DFT results

HfBi2CaO6 (R3) by r2SCAN shifted to the HSE06 gap + SOC → refractive index at long wavelengths 2.26, electronic permittivity 5.11, refractive index at 589 nm 2.36, birefringence at long wavelengths 0.056, birefringence at 589 nm 0.075, Abbe number 16
P2Se2O9 (Cc) by r2SCAN shifted to the HSE06 gap → refractive index at long wavelengths 1.98, electronic permittivity 3.91, refractive index at 589 nm 2.03, birefringence at long wavelengths 0.125, birefringence at 589 nm 0.140, Abbe number 29